Calculated properties

## monoclinic K₂Pb₂Te₂S (C2/m)
r²SCAN+rVV10 results
mean Bader charge (K): 0.81 e
mean Bader charge (Pb): 0.73 e
mean Bader charge (Te): -0.92 e
mean Bader charge (S): -1.22 e

## cubic In₄GeSe₄ (Pa3̄)
r²SCAN+rVV10 results
nearest neighbours (In–Se): 2.60 Å
nearest neighbours (In–Ge): 2.63 Å

## cubic CuNi₅Te₈ (F4̄3m)
r2SCAN results
electrons per atom (filled shells, Te 5p): 4.3
band centre from the Fermi level (filled shells, Te 5p): -3.76 eV

## Na2Li3AuO4 (C2/m)
HSE06 results
computed least direct gap: 3.76 eV
computed band gap with spin-orbit coupling: 3.80 eV
computed least direct gap with spin-orbit coupling: 3.80 eV

## NiRe2O8 (C2/m)
r²SCAN+U+rVV10 results
elastic constant (C44): 35.0 GPa
elastic constant (C55): 19.5 GPa
elastic constant (C66): 32.3 GPa
elastic constant (C15): 2.7 GPa
elastic constant (C25): -11.2 GPa
elastic constant (C35): -6.1 GPa

## beta-Bi₂O₃
r2SCAN results
remark: signs depend on the cell's orientation
ions' part of the Pockels coefficient (r41): 1.45 pm/V
ions' part of the Pockels coefficient (r63): -0.18 pm/V

## monoclinic Ni₂Sn₂Sb (P2₁/m)
r2SCAN results
volume: 18.8 Å³/atom

## tetragonal HfZn₂Si (P4/mmm)
PBEsol results
density of states within about 0.2 eV of the Fermi level: 0.312 states/eV per atom
mean Fermi velocity: 7.490 10⁵ m/s
shear modulus (Hill average): 71.14 GPa
Young's modulus (Hill average): 179.4 GPa
elastic constant C11: 224.1 GPa
elastic constant C12: 87.72 GPa

## monoclinic Be₂Si₂As₃P (C2), C replacing As
the study of a defect (r²SCAN, against HSE06's band edges) results
defect's formation energy in mid-gap, under the growth that favours it: 1.59 eV

## InAlN2 (Pmc21)
r2SCAN results
specific heat at 300 K: 0.411 J/(g K)

## tetragonal Mg₃BN₃ (P4/mmm), B monovacancy, in the growth that favours it most
r²SCAN with HSE06 band edges results
remark: further charges may be stable
formation energy with Fermi level in mid gap: 3.14 eV

## Cu3As (Pm-3m)
r2SCAN results
unscreened plasma energy of free electrons: 7.51 eV
lowest plasmon: 16.71 eV
plasmonic quality −ε1/ε2 at 633 nm: 0.38
sunlight absorbed by an opaque piece: 33 %
daylight through a 10 nm film: 38 %
mean interband ε2 from 800 to 2500 nm: 15

## orthorhombic NbFeRhPt (Pmmm)
r²SCAN + SOC results
magnetic anisotropy constant: 2.08 MJ/m³
magnetic anisotropy energy: 0.75 meV per magnetic atom
magnetic anisotropy field: 14 T
magnetic hardness parameter: 4.26
bound on the energy product: 29 kJ/m³
spin magnetisation: 0.38 T

## pyrochlore Sm₂Sn₂O₇, at 600 K
r2SCAN results
frequency below which heat is carried in 100 nm grains (50%): 56 cm-1
frequency below which heat is carried in 100 nm grains (90%): 255 cm-1

## trigonal Be₂CdZnS₄ (P3m1)
r²SCAN+D3(BJ)-ATM results
energy of formation: -1.00 eV/atom

## tetragonal La₂Zn₅Si₃ (P4mm)
r2SCAN results
interband ε2 (0.5 eV): 83
interband ε2 (0.75 eV): 38
interband ε2 (1 eV): 32
interband ε2 (1.25 eV): 34
interband ε2 (1.5 eV): 26
interband ε2 (2 eV): 25

## triclinic NaFe₂(HPO₄)(PO₄) (P1̄)
r²SCAN+U results
isochoric specific heat at 298 K: 0.697 J/(g K)

## orthorhombic Pd₂Al (Pnma)
r2SCAN results
mean Bader basin volume (Pd): 18.4 Å³
mean Bader basin volume (Al): 6.1 Å³

## tetragonal Ti₄VSi₃ (I4/mcm)
r2SCAN results
remark: metallic, and in good metals electrons carry most of the heat
bulk over shear modulus: 1.72
longitudinal sound speed: 7.88 km/s
transverse sound speed: 4.51 km/s
mean sound speed: 5.01 km/s
Debye temperature: 609 K
minimum lattice thermal conductivity: 1.6 W/(m K)

## orthorhombic YPtSn (Pnma)
r2SCAN results
permittivity at 633 nm (ε1): 0.89
permittivity at 633 nm (ε2): 13

## TaB₂(101̄2)/cubic TaN(100)
r²SCAN+rVV10 results
work of separation: 4.07 J/m²
shortest distance across: 2.16 Å
contact potential: 0.94 eV

## rhombohedral Ni₅Cr(PO₄)₆ (R3)
HSE06 results
sizes of the largest moments within atomic spheres (Ni): 1.84 μB
sizes of the largest moments within atomic spheres (Cr): 1.48 μB
sizes of the largest moments within atomic spheres (O): 0.32 μB

## rhombohedral In₄B₆O₁₅ (R3)
HSE06 results
computed band gap: 5.19 eV

## monoclinic BaV₂O₆(111̄) surface (C2/m)
r²SCAN+rVV10 results
surface energy: 0.56 J/m2